With DFT (r2SCAN), we obtain for FeNi2Zn (space group Cmmm) a net magnetic moment per f.u. of 4.07 μB.
Calculations on γ′-tetrairon nitride with DFT (r2SCAN) yield a net moment per formula unit of 10.9 μB.
With r2SCAN+rVV10, we obtain for KAuSe (space group Cmme) a magnetic moment of 0.00 μB/formula unit.
With MN15-L, we obtain for tetragonal CrPt2In (space group P4/mmm) a total spin moment of 0.00 μB per formula unit.
With WC, we obtain for B2 MnAu (space group Pm-3m) a magnetic moment per formula unit of 0.00 μB.
With r2SCAN+rVV10, we obtain for rhombohedral Bi2Te2S (space group R3m) a net magnetic moment of 0.00 μB per formula unit.
Calculations on orthorhombic Bi2TiAlO6 (space group Amm2) with AM05 yield a total magnetic moment of 0.00 μB per formula unit.
With DFT (r2SCAN), we obtain for YAsP4 (space group P21/m) a magnetic moment per formula unit of 0.00 μB.
With hybrid DFT (HSE06), we obtain for cubic Mn3GaC (space group Pm-3m) (remark: other calculations of this phase find no net moment) a magnetic moment of 11.92 μB per formula unit.
With DFT (r2SCAN), we obtain for cubic cesium auride oxide (space group Pm-3m) a magnetic moment per formula unit of 0.00 μB.
Calculations on rhombohedral CrNbCN (space group R3m) with DFT-LDA (remark: another spin order may be lower) yield a magnetic moment of 1.53 μB per formula unit.
Calculations on rhombohedral Ac2Te2Se (space group R-3m) with r2SCAN+rVV10 yield a total spin moment per formula unit of 0.00 μB.
With DFT (r2SCAN), we obtain for Ni2In-type MnCoGe a total magnetic moment of 4.33 μB/formula unit.
With AM05, we obtain for rhombohedral MgMnRu2 (space group R-3m) a net magnetic moment of 0.00 μB per formula unit.
Calculations on tetragonal FeNiSi2 (space group P4/mmm) with BLYP (remark: another spin order may be lower) yield a magnetic moment of 1.08 μB per formula unit.
With DFT (r2SCAN), we obtain for Ca2NbN3 (space group P-1) a net magnetic moment per f.u. of 0.00 μB.